DFT results

formula  symmetry  functional  electrons per atom (filled shells, Co 3d)  band centre from the Fermi level (filled shells, Co 3d) [eV]  electrons per atom (filled shells, Ir 5d)  band centre from the Fermi level (filled shells, Ir 5d) [eV]  electrons per atom (filled shells, Ga 4s)  band centre from the Fermi level (filled shells, Ga 4s) [eV]
rhombohedral CoIr2Ga4  R-3m  r²SCAN  7.9  -1.91  8.1  -3.12  1.0  -7.55